Calculated properties

We ran a hydrogen-like model (on r2SCAN+rVV10's band mass) on Zr_{Nb} in monoclinic I4NbOTl (C2) (remark: a hydrogen-like estimate) and found that its depth of the defect's deepest level from the nearer band edge is 0.03 eV and its acceptor energy level E_A measured from the top of the valence band is 0.03 eV.